{"formula": "Y3CoSi2", "sg": "Pnma", "xc": "DFT-r2SCAN", "total spin moment [μB/formula unit]": 0.10}